Q: What does HSE06+D3 give for TeSe$_3$O$_8$ (#6)?
A: The average bond length from Te to its 3 closest atoms is 1.903 angstrom.

Q: What does DFT (r2SCAN) give for KScTeS (C2/m)?
A: The average bond length from Te to its 3 closest atoms is 2.952 angstrom.